First-principles data

DFT-r2SCAN run on monoclinic Ba2ZnGe2 in C2/m finished: energy above hull = 75 meV/atom, cohesive energy = 3.23 eV/atom, states at Fermi level = 0.43 per eV per atom, unenhanced Sommerfeld coefficient = 5.00 mJ/(mol K²), density = 5.43 g/cm³